DFT results

Calculations on WRu₂Cu (space group Cmcm) with PBEsol yield a unit cell volume (16 atoms) of 214.3 Å³.

Calculations on PmAg₂Cd (space group Fm3̄m) with r²SCAN yield a unit cell volume (16 atoms) of 350.1 Å³.

With MACE-MPA-0 (machine-learned potential), we obtain for Ag₂Sb₂MnSe₆ (space group C2/m) a unit cell volume (Z = 2) of 540.5 Å³.

Calculations on Hg₃ZnSe₂Te₂ (space group Cm) with LDA yield a cell volume V of 464.9 Å³ and a number of atoms in the cell of 16.

Calculations on MgCr₅Te₈ (space group F4̄3m) with MACE-MPA-0 (machine-learned potential) yield a unit cell volume (Z = 4) of 1573 Å³.

With r2SCAN+D4, we obtain for LiBa₂AlS₄ (space group P2₁/m) a cell volume V of 395.3 Å³ and a number of atoms in the cell of 16.

With r²SCAN, we obtain for Sr3Zn2Sn4 (space group C2/m) a cell volume of 510.8 Å³ and a number of atoms in the cell of 18.

Calculations on Zr₂CN (space group P6̄m2) with PBEsol yield a unit-cell volume (8 atoms) of 98.25 Å³.

Calculations on Pt₄P₃N₅ (space group R3) with PBEsol yield a volume of the unit cell (hexagonal axes, Z = 3) of 414.8 Å³.

Calculations on W₂ReS₆ (space group Cm) with rev-vdW-DF2 yield a unit cell volume (Z = 2) of 318.2 Å³.

With vdW-DF3-opt2, we obtain for germanium ditelluride (space group P3̄m1) a volume of the conventional unit cell (Z = 1) of 82.61 Å³.

Calculations on AgHF2 (space group P4/mbm) with r²SCAN yield a unit cell volume (8 atoms) of 89.12 Å³.

Calculations on Rh₆Zn₅Ge (space group Cmmm) with r²SCAN yield a volume of the conventional unit cell (24 atoms) of 319.4 Å³ and a volume per atom of 13.31 Å³.

With r²SCAN, we obtain for Ho2C2Te (space group C2/m) a unit cell volume (10 atoms) of 194.8 Å³.

With HSE06, we obtain for ReCoB₂ (space group Amm2) a cell volume V of 70.45 Å³, a number of atoms in the cell of 8 and a volume per atom of 8.806 Å³.

With r²SCAN, we obtain for SmRh₃O₆ (space group C2/m) a volume of the conventional unit cell of 255.8 Å³, a number of atoms in the cell of 20 and a volume per atom of 12.79 Å³.